Simulation summary

Q: What does DFT-PBEsol give for V5B2Pb in I4/mcm?
A: The volume of the conventional unit cell (32 atoms) is 405.7 Å³ and the volume per atom is 12.68 Å³.

Q: What does SevenNet-0 (machine-learned potential) give for In2Sn2O6IBr in Fmmm?
A: The volume of the conventional unit cell is 824.4 Å³ and the number of formula units Z is 4.

Q: What does vdW-DF-cx give for KTlAl$_{2}$Cl$_{8}$ in Cmmm, No. 65?
A: The unit-cell volume (24 atoms) is 612.3 Å³.

Task: estimate the DFT-r2SCAN result for KNaMnI$_{4}$ in I$\bar{4}$, No. 82.
Answer: volume of the unit cell 713.9 Å³ and number of formula units Z 2